r²SCAN+rVV10 predicts that 1L MoS₂ contacted by Mg (10-10) has an ideal work of separation (unrelaxed) of 0.649 J/m2, a monolayer–substrate separation of 2.361 angstrom and a work function Φ of the contact of 3.769 eV. r²SCAN gives Mg6AgGa5 in Cmmm a hyperbolic window width of 0.00 eV and a mean imaginary part of the interband dielectric function from 800 to 2500 nm of 43. PBEsol+DMFT predicts that cubic MgRuCoSi in F-43m, no. 216 has a largest paramagnetic-state d-shell local moment at long times of 0.121 Bohr magnetons, a maximum instantaneous local moment of a d shell of 1.340 Bohr magnetons and a quasiparticle mass enhancement of 1.267. r²SCAN+rVV10 gives the W₀.₂₅Mo₀.₇₅Se₂/WTeS vdW heterojunction an interlayer binding energy of 17.54 meV Å⁻², an interlayer distance d of 3.429 angstrom and a dipole-induced potential step at the interface of -0.034 eV. PBEsol predicts that rhombohedral In₅P₄As in R3m, no. 160 has a Debye temperature ΘD from the average sound velocity of 281.1 K. r²SCAN+rVV10 gives hexagonal MoAt₃ in P6₃/mcm, no. 193 a Mo-site μ_spin magnitude (incl. SOC) of 2.21 Bohr magnetons. r²SCAN shifted to the HSE06 gap predicts that monoclinic NaInW₂O₈ in P2/c, no. 13 has a threshold energy for direct absorption of 1 per micrometer of 4.83 eV, a theoretical absorption onset relative to the band gap of 0.05 eV, a threshold energy for direct absorption of 10 per micrometer of 5.08 eV, a direct optical absorption coefficient α at λ = 589 nm of 0.00 per μm and a theoretical maximum power conversion efficiency of a 0.5 μm thick solar cell from direct absorption of 0.0 %. r²SCAN gives cubic WFe₂₂B₆ in F-43m, no. 216 a minimum Fe–B interatomic distance of 2.10 angstrom, a nearest-neighbour spacing d(Fe–Fe) of 2.35 angstrom and a minimum W–Fe interatomic distance of 2.43 angstrom. r²SCAN + SOC gives Cs2FeCuH6 in P-3m1 a magnetic anisotropy constant K of 0.054 MJ/m³ and a magnetocrystalline anisotropy (MCA) of 0.053 meV per magnetic atom. r²SCAN+rVV10 predicts that C24H36CoN2O8 in P1 has a Vzz(Co) of -13.3 ×10²¹ V/m², an EFG asymmetry parameter η at the Co site of 0.75, a size of the Co NMR quadrupolar coupling CQ of 135 MHz and a highest NQR transition frequency for Co of 27.1 MHz. r²SCAN predicts that monoclinic SrAu₄ in C2/m, no. 12 has a DOS at the Fermi level of 0.29 per eV per atom. r²SCAN gives orthorhombic Er₄Ni₃Ir in Pmm2, no. 25 (remark: 4f levels left out) a theoretical bandgap of 0.00 eV.